DFT results

## tetragonal YScCuAg (#99)
r2SCAN meta-GGA results
g(E_F): 0.61 per eV per atom

## PuPb2 (I41/amd)
r2SCAN meta-GGA results
g(E_F): 1.01 per eV per atom

## Y7Pt2Se2 (Imm2)
r2SCAN meta-GGA results
g(E_F): 0.72 per eV per atom

## rhombohedral RhIrPdPt (#160)
r2SCAN meta-GGA results
g(E_F): 1.29 per eV per atom

## monoclinic CuPdTe3 (#11)
r²SCAN+rVV10 results
g(E_F): 0.40 per eV per atom

## orthorhombic La2AlGe3 (#44)
r2SCAN meta-GGA results
g(E_F): 0.40 per eV per atom

## monoclinic La3Ir2Si4 (#12)
r2SCAN meta-GGA results
g(E_F): 0.36 per eV per atom

## monoclinic Zr3Ni2Ge4 (#12)
r2SCAN meta-GGA results
g(E_F): 0.48 per eV per atom

## NiIr5 (Cm)
r2SCAN meta-GGA results
g(E_F): 1.13 per eV per atom

## orthorhombic FeHf5Te3 (#62)
r2SCAN meta-GGA results
g(E_F): 0.51 per eV per atom

## orthorhombic V11Pt (#71)
r2SCAN meta-GGA results
g(E_F): 1.02 per eV per atom

## monoclinic Cr2PaSe6 (#12)
r²SCAN+rVV10 results
g(E_F): 0.33 per eV per atom

## hexagonal Ta3Se4 (#176)
r2SCAN meta-GGA results
g(E_F): 0.42 per eV per atom

## tetragonal MgTi3Pd12 (#123)
r2SCAN meta-GGA results
g(E_F): 0.43 per eV per atom

## orthorhombic Mg2PdBi (#51)
r2SCAN meta-GGA results
g(E_F): 0.38 per eV per atom

## tetragonal Ca2Pt4Al3Sn (#115)
r2SCAN meta-GGA results
g(E_F): 0.45 per eV per atom

## hexagonal Zr4PN3 (#194)
r2SCAN meta-GGA results
g(E_F): 0.20 per eV per atom

## orthorhombic CaMnB4 (#55)
r2SCAN meta-GGA results
g(E_F): 0.14 per eV per atom

## Ca3Zn2Ga (P4/mmm)
r2SCAN meta-GGA results
g(E_F): 0.48 per eV per atom

## TlFe2SnO6 (P1)
r²SCAN+U results
g(E_F): 0.048 per eV per atom

## monoclinic TiTa6Mo2 (#12)
r2SCAN meta-GGA results
g(E_F): 0.98 per eV per atom

## tetragonal Hf2Nb2Ru (#139)
r2SCAN meta-GGA results
g(E_F): 0.97 per eV per atom

## tetragonal Fe5IrSi2 (#115)
r2SCAN meta-GGA results
g(E_F): 0.62 per eV per atom

## Zr2NiP2 (P63/mmc)
r2SCAN meta-GGA results
g(E_F): 0.15 per eV per atom